{"compound": "α-Pt2Si", "method": "a learned potential, quasi-harmonic to first order, on a structure that the potential relaxed and DFT didn't", "αc (300 K, MLIP) [ppm/K]": 16.6}